Q: What does DFT (r2SCAN) give for CoNiSi in Pnma?
A: The average partial charge on cobalt by Bader partitioning is -0.07 e, the average partial charge on nickel by Bader partitioning is -0.41 e and the average partial charge on silicon by Bader partitioning is 0.48 e.

Q: What does DFT (r2SCAN) give for ZnGa3ON3 in P1?
A: The elastic shear modulus is 84.3 GPa, the modulus of elasticity in tension is 217 GPa, the lateral contraction ratio ν is 0.29, the D_calc is 5.95 g/cm³, the bulk modulus (K) is 168 GPa and the elastic anisotropy (universal index) is 0.12.

Task: estimate the DFT (r2SCAN) result for RhCu in R-3m.
Answer: on-site magnetic moment m_Rh 0.33 μ_B and on-site magnetic moment m_Cu 0.06 μ_B

Task: estimate the DFT (r2SCAN) result for Sc3BBi in Cmmm.
Answer: 6p-projected electron count per Bi site in the occupied bands 3.9 and occupied Bi 6p band centre relative to EF -3.13 eV

Task: estimate the DFT (r2SCAN) result for melt-quenched amorphous Se65Si19Ge16 (remark: a learned potential made the glass).
Answer: ε(0) 7.217

Q: What does HSE06+SOC give for holes in SrZn2O3 in Immm?
A: The Seebeck coefficient α for a doping density of 1e+18/cm³ at 300 K is 647 μV/K, the Seebeck coefficient α for a doping density of 1e+19/cm³ at 300 K is 449 μV/K, the Seebeck coefficient α for a doping density of 1e+20/cm³ at 300 K is 255 μV/K and the Seebeck coefficient α for a doping density of 1e+21/cm³ at 300 K is 83 μV/K.

Q: What does DFT (r2SCAN) give for YIn8 in I4/mmm (remark: elastically unstable)?
A: The single-crystal elastic constant C11 is 45.6 GPa, the single-crystal elastic constant C12 is 58.2 GPa, the single-crystal elastic constant C13 is 44.9 GPa, the single-crystal elastic constant C33 is 58.8 GPa, the single-crystal elastic constant C44 is 6.3 GPa and the single-crystal elastic constant C66 is -9.6 GPa.

Task: estimate the DFT (r2SCAN) result for LaCo3Zn2 in P6/mmm.
Answer: interband imaginary permittivity ε″ at 3 eV 13 and interband imaginary permittivity ε″ at 5 eV 6.8

Task: estimate the DFT (r2SCAN) result for Sr7Y6SeF30 in R-3.
Answer: electron DOS mass mde 18 m₀, effective density of states at the conduction band edge at 300 K 2e+21 per cm³, gap to the next-higher conduction band 0.00 eV, effective mass of holes 47 m₀, density of states effective mass of holes 23 m₀ and 300 K effective density of valence-band states NV 2.8e+21 per cm³

Task: estimate the DFT (r2SCAN) result for CaPdCuP2 in I-4m2.
Answer: unscreened Drude plasma frequency ħω_p 4.54 eV, smallest principal value of unscreened ħω_p 4.45 eV, lowest plasmon energy ħω_pl 16.47 eV, total solar absorptance of an opaque surface 54 %, visible light transmittance of a 10 nm film 36 % and hyperbolic spectral bandwidth Δ(ħω) 0.10 eV

Task: estimate the DFT (r2SCAN) result for B in place of Ge at the interface of NiGe(101) on Ge(111) (1.79×10¹⁴ per cm²) (remark: an idealized interface; this method failed its lab check).
Answer: energy of the interstitial configuration at the interface, measured from the primary interface site 0.17 eV and energy for Ge-site substitution in the NiGe interior with respect to the main interfacial site 0.53 eV

Task: estimate the hybrid DFT (HSE06) result for ordered Mg0.2Cd0.8O in I4/m.
Answer: calculated bandgap 1.33 eV

Q: What does DFT (r2SCAN) give for Ca5V3O13 in P63/m?
A: The D_calc is 3.21 g/cm³, the decomposition energy (negative if stable) is 9 meV atom⁻¹ and the cohesive energy is 5.94 eV atom⁻¹.

Q: What does hybrid DFT (HSE06) give for GaAl2PAs2 in P3m1 (at a pressure of 1 GPa)?
A: The calculated minimum direct energy gap is 2.405 eV.

Q: What does hybrid DFT (HSE06) give for a (100)-oriented surface of ordered Hg0.6Zn0.4Te in Imm2 (6.7 Å thin film)?
A: The surface electron affinity χ is 3.69 eV.

Task: estimate the DFT (r2SCAN) result for a neutral Zr-on-Sc antisite (3-fold site) in Sc8ZrN6 in R-3 (30-atom cell, from the pure elements).
Answer: formation energy 0.45 eV